formula & symmetry & case & theory & remark & result \\
\hline
2H-molybdenum disulfide & - & (Cl_{S} + V_{Mo}) complex & r2SCAN & - & E_bind for Cl_{S}⁺ + V_{Mo}⁻ -> (Cl_{S}-V_{Mo})⁰ (positive = bound) 1.63 eV; E_bind for Cl_{S}⁺ + V_{Mo}²⁻ -> (Cl_{S}-V_{Mo})⁻ (positive = bound) 2.04 eV; E_bind for Cl_{S}⁰ + V_{Mo}²⁻ -> (Cl_{S}-V_{Mo})²⁻ (positive = bound) 2.15 eV \\
beta-Ga2O3 & C2/m & Cl on O's site next to N on O's site & r2SCAN & Cl_O–N_O(+4) may not be converged & E_bind for Cl_{O}⁺ + N_{O}³⁺ -> (Cl_{O}-N_{O})⁴⁺ (positive = bound) -1.59 eV \\
monoclinic zirconia & P2_1/c & (Ge_{Zr} + Y_{Zr}) complex & HSE06 & the host may rearrange around Ge_Zr–Y_Zr(+1) & E_bind for Ge_{Zr}⁺ + Y_{Zr}⁰ -> (Ge_{Zr}-Y_{Zr})⁺ (positive = bound) 0.46 eV \\
alpha-alumina & - & (C_{Al} + Zr_{Al}) complex & PBE0 & C_Al–Zr_Al(-4) has rearranged away from the named sites; the host may rearrange around C_Al–Zr_Al(-4); the host may rearrange around C_Al(-3) & E_bind for C_{Al}³⁻ + Zr_{Al}⁻ -> (C_{Al}-Zr_{Al})⁴⁻ (positive = bound) 4.12 eV \\